Calculated properties

With r²SCAN with HSE06 band edges, we obtain for Y on Ba's site in Ba4La3F17 (P1) (site 1a at 0.43 0.84 0.7) a number of singly occupied orbitals in the +1 charge state of 0.00 and a number of singly occupied orbitals in the 0 charge state of 1. Calculations on AgCuGa2Te2Se2 (C2) with r²SCAN+rVV10 yield an energy above the hull (EAH) of 34 meV/atom, a cohesive energy of 3.37 eV per atom, a mass density of 5.86 g cm⁻³ and a formation energy with SOC of -0.392 eV per atom. With LDA, we obtain for a two-dimensional (2D) nanosheet of tin(II) bromide (SnBr2) (#164) (1 layer thick) a valence band maximum below the vacuum level of 6.68 eV. With r²SCAN, we obtain for Pd12Ag3Al (#123) a Pd–Al nearest-neighbor distance of 2.69 angstrom, a shortest Pd–Pd distance of 2.69 angstrom and a Pd–Ag nearest-neighbor distance of 2.79 angstrom.